r2SCAN+rVV10 gives rhombohedral Ce3LaRb4S8 in R-3m, No. 166 an average atomic basin volume of rubidium from Bader analysis of 28.3 Å3, an average atomic basin volume of lanthanum from Bader analysis of 21.5 Å3, an average atomic basin volume of cerium from Bader analysis of 20.8 Å3 and an average atomic basin volume of sulfur from Bader analysis of 34.9 Å3. HSE06 gives orthorhombic NpLiRbO3 in Cmcm, No. 63 a computed band-gap energy of 2.92 eV.